Compound  Space group  Functional  Volume [Å³/atom]
Sn4GeC3  #215  PBEsol  18.7
Al3Ga3As2Sb4  #21  r2SCAN  21.8